DFT results

Sc6Ag5Cu (space group Immm), neutral Ag-on-Sc antisite defect (next to 7 Ag, 1 Cu and 6 Sc), supercell of 24 atoms by PBEsol -> electronic DOS in a window of about ±0.4 eV centered on the Fermi energy 0.850 states/eV per atom
C12H15NO4 (space group P-1) by r2SCAN + SOC -> valence-band spin splitting 0.00 meV, valence-band spin-splitting coefficient α 0.00 eV Å, conduction-band spin splitting 0.00 meV, SOC-induced spin-splitting parameter α (conduction band) 0.00 eV Å
Na3RuH7 (space group P4_2/mnm) by HSE06 -> net spin moment 0.00 μ_B/atom
TaIrZn (space group Cmcm) by r2SCAN -> theoretical density 15.49 g/cm3, decomposition energy ΔE_d (compound minus competing phases) -7 meV per atom, energy of cohesion 6.02 eV/atom, density of states at the Fermi level 0.41 per eV per atom
Rb4LiI5 (space group R-3m) by HSE06 -> calculated lowest direct bandgap 4.74 eV, calculated E_g^SOC 4.42 eV, calculated minimum direct band gap with spin-orbit coupling 4.42 eV
BaSnS3 (space group Pnma) by r2SCAN+rVV10 (remark: without LO-TO splitting) -> ω_max(Γ) 333 cm⁻¹
KCuZrCl6 (space group P-31c) by HSE06 -> calculated E_g 2.64 eV
Cu2B2SeS3 (space group C2), CB electrons by HSE06 + SOC -> Seebeck coefficient (1e+18 cm⁻³ doping, 900 K) -570 μV K⁻¹, Seebeck coefficient (1e+19 cm⁻³ doping, 900 K) -375 μV K⁻¹, Seebeck coefficient (1e+20 cm⁻³ doping, 900 K) -205 μV K⁻¹, Seebeck coefficient (1e+21 cm⁻³ doping, 900 K) -88 μV K⁻¹
Sc6MgIr5 (space group Immm) by r2SCAN -> ω_p 2.94 eV, v_F,rms 3.94 ×10⁵ m/s, product of electrical resistivity ρ and carrier mean free path λ 25.0 ×10⁻¹⁶ Ω m², ω_p,min 2.74 eV, max. plasma freq. 3.14 eV, ρλ product along the best axis 21.4 ×10⁻¹⁶ Ω m²
δ-NbN(100) on trigonal HfSe2(0001) by r2SCAN+rVV10 -> minimum distance across the interface d_min 2.79 Å, interface dipole (ID) -2.06 eV
SiSn (space group P-6m2), P = 2 GPa by PBEsol (remark: without LO-TO splitting) -> ω_max(Γ) 453 cm⁻¹
molybdenite (molybdenum disulfide) (space group P6_3/mmc) by r2SCAN + SOC (remark: The undoped crystal's own electrons and holes change the coefficient by 10 μV/K or more up to 10¹⁸ per cm³ at 900 K, and the second set's often at heavier doping and lower temperature too. Those values hang on the gap, and on giving electrons and holes the same relaxation time. r2SCAN usually makes a gap too narrow. HSE06 gives these bands a gap of 1.42 eV) -> σ/τ (undoped, 600 K) 0.00044 ×10¹⁸ per Ω m s, σ/τ (undoped, 900 K) 0.022 ×10¹⁸ per Ω m s